With rev-vdW-DF2, we obtain for SnGeSb2Se5 (R3m) a cell volume (hexagonal axes, Z = 3) of 724.3 Å³ and a volume per atom of 26.83 Å³.

Calculations on ZnK2Cl4 (I4/mmm) with GGA-PBEsol yield a cell volume V (Z = 2) of 365.1 Å³.

Calculations on chalcopyrite AlGaAs2 with DFT-LDA yield a cell volume of 357.8 Å³, a number of formula units Z of 4 and a volume per atom of 22.36 Å³.

Calculations on Ga2IBr3 (Cm) with PET-OMat-S+D3(BJ) (machine-learned potential) yield a volume of the conventional unit cell of 423.4 Å³ and a number of formula units Z of 2.

With HSE, we obtain for AuNaRb2O (P4/mmm) a volume of the conventional unit cell (5 atoms) of 146.9 Å³.

Calculations on HgZn2S3 (Cc) with r²SCAN+rVV10 yield a cell volume of 509.8 Å³ and a number of formula units Z of 4.

Calculations on Cu3Ag2Co (P-3m1) with EAM (force field) yield a volume of the unit cell of 83.48 Å³ and a number of formula units Z of 1.

With GFN1-xTB (tight binding), we obtain for AlIn2P3 (I-4m2) a unit cell volume of 294.7 Å³, a number of formula units Z of 2 and a volume per atom of 24.56 Å³.